With optB88-vdW, we obtain for Bi2 Ga2 S3 Te3 in Pm, monoclinic (remark: doubtful: the gap is so narrow that the bands may be crossed or inverted) a theoretical smallest direct gap of 0.259 eV.
With rVV10, we obtain for neon (Ne) in Fm-3m, cubic (remark: doubtful) a hole mass (harmonic mean over directions) of 5.450 m_e.